compound & space group & theory & result \\
\hline
Cs2Sn(NH2)6 & P-3 & r2SCAN+rVV10 & average Bader volume per Cs atom 33.6 Å^3; average Bader volume per Sn atom 11.4 Å^3; average Bader volume per N atom 16.7 Å^3; average Bader volume per H atom 4.0 Å^3 \\
Cs3SnSb3 & Cm & r2SCAN+rVV10 & average Bader volume per Cs atom 42.7 Å^3; average Bader volume per Sn atom 37.3 Å^3; average Bader volume per Sb atom 47.3 Å^3 \\
VBO$_4$ & I$\bar{4}$ & DFT (r2SCAN) & average Bader volume per V atom 7.7 Å^3; average Bader volume per B atom 1.1 Å^3; average Bader volume per O atom 17.2 Å^3 \\
BiCrS2 & P21/m & r2SCAN+rVV10 & average Bader volume per Bi atom 30.3 Å^3; average Bader volume per Cr atom 9.4 Å^3; average Bader volume per S atom 23.2 Å^3 \\
hafnium chromium zinc carbide (Hf$_2$Cr$_4$Zn$_3$C$_3$) & C2/c & DFT (r2SCAN) & average Bader volume per Hf atom 13.6 Å^3; average Bader volume per Cr atom 10.2 Å^3; average Bader volume per Zn atom 16.6 Å^3; average Bader volume per C atom 10.6 Å^3 \\
C$_3$H$_6$N$_6$O & P2$_1$/c & r2SCAN+rVV10 & average Bader volume per C atom 7.9 Å^3; average Bader volume per H atom 5.9 Å^3; average Bader volume per O atom 15.9 Å^3; average Bader volume per N atom 12.1 Å^3 \\
Sc-Hf-Rh compound Sc$_3$HfRh$_4$ & R$\bar{3}$m & DFT (r2SCAN) & average Bader volume per Sc atom 10.1 Å^3; average Bader volume per Hf atom 13.2 Å^3; average Bader volume per Rh atom 22.7 Å^3 \\
strontium copper silicide (Sr$_2$Cu$_2$Si) & C2/c & DFT (r2SCAN) & average Bader volume per Sr atom 20.3 Å^3; average Bader volume per Cu atom 22.3 Å^3; average Bader volume per Si atom 28.6 Å^3 \\
MnRh4CuAl2 & P4/mmm & DFT (r2SCAN) & average Bader volume per Mn atom 9.8 Å^3; average Bader volume per Rh atom 18.7 Å^3; average Bader volume per Cu atom 10.5 Å^3; average Bader volume per Al atom 5.5 Å^3 \\
Ca3Pd3Pt & Cmcm & DFT (r2SCAN) & average Bader volume per Ca atom 14.3 Å^3; average Bader volume per Pd atom 26.9 Å^3; average Bader volume per Pt atom 28.6 Å^3 \\
Sr2LaBiO6 & P21/c & DFT (r2SCAN) & average Bader volume per Sr atom 17.3 Å^3; average Bader volume per La atom 18.2 Å^3; average Bader volume per Bi atom 12.6 Å^3; average Bader volume per O atom 15.6 Å^3 \\
barium platinum gallium germanide (BaPt$_2$GaGe) & I4mm & DFT (r2SCAN) & average Bader volume per Ba atom 25.7 Å^3; average Bader volume per Pt atom 23.9 Å^3; average Bader volume per Ga atom 17.5 Å^3; average Bader volume per Ge atom 19.4 Å^3 \\
rubidium triborate & P2$_1$2$_1$2$_1$ & DFT (r2SCAN) & average Bader volume per Rb atom 26.8 Å^3; average Bader volume per B atom 1.4 Å^3; average Bader volume per O atom 16.2 Å^3 \\
calcium platinum antimonide (Ca$_2$Pt$_6$Sb) & C2/m & DFT (r2SCAN) & average Bader volume per Ca atom 12.7 Å^3; average Bader volume per Pt atom 21.3 Å^3; average Bader volume per Sb atom 17.9 Å^3 \\
Ag-Sn compound AgSn & P2$_1$/m & DFT (r2SCAN) & average Bader volume per Ag atom 20.1 Å^3; average Bader volume per Sn atom 23.8 Å^3 \\
Cu$_2$AlSeS$_2$ & Cc & DFT (r2SCAN) & average Bader volume per Cu atom 13.7 Å^3; average Bader volume per Al atom 5.6 Å^3; average Bader volume per Se atom 28.6 Å^3; average Bader volume per S atom 26.4 Å^3 \\
Ru2TiSi & P4/mmm & DFT (r2SCAN) & average Bader volume per Ru atom 16.5 Å^3; average Bader volume per Ti atom 8.4 Å^3; average Bader volume per Si atom 11.6 Å^3 \\
Ra3CaSn2O6 & P-3m1 & DFT (r2SCAN) & average Bader volume per Ra atom 28.5 Å^3; average Bader volume per Ca atom 11.2 Å^3; average Bader volume per Sn atom 25.7 Å^3; average Bader volume per O atom 15.7 Å^3 \\
TlBa3US6 & R-3c & r2SCAN+rVV10 & average Bader volume per Tl atom 32.4 Å^3; average Bader volume per Ba atom 27.3 Å^3; average Bader volume per U atom 17.8 Å^3; average Bader volume per S atom 31.3 Å^3 \\
strontium scandium gallium oxide (Sr$_2$ScGaO$_5$) & Cmc2$_1$ & DFT (r2SCAN) & average Bader volume per Sr atom 16.0 Å^3; average Bader volume per Sc atom 8.6 Å^3; average Bader volume per Ga atom 8.6 Å^3; average Bader volume per O atom 14.7 Å^3 \\
La-Ni-Ga compound La$_3$Ni$_2$Ga$_3$ & P$\bar{6}$2m & DFT (r2SCAN) & average Bader volume per La atom 22.6 Å^3; average Bader volume per Ni atom 18.8 Å^3; average Bader volume per Ga atom 24.4 Å^3 \\
Ca-Pd-Ga compound Ca$_2$Pd$_4$Ga$_5$ & Fmmm & DFT (r2SCAN) & average Bader volume per Ca atom 14.1 Å^3; average Bader volume per Pd atom 21.8 Å^3; average Bader volume per Ga atom 17.7 Å^3 \\
Li$_8$Sb$_2$Po & Immm & DFT (r2SCAN) & average Bader volume per Li atom 4.1 Å^3; average Bader volume per Sb atom 61.5 Å^3; average Bader volume per Po atom 61.1 Å^3 \\
strontium arsenide (Sr$_4$As) & Pm$\bar{3}$m & r2SCAN+rVV10 & average Bader volume per Sr atom 45.7 Å^3; average Bader volume per As atom 52.1 Å^3 \\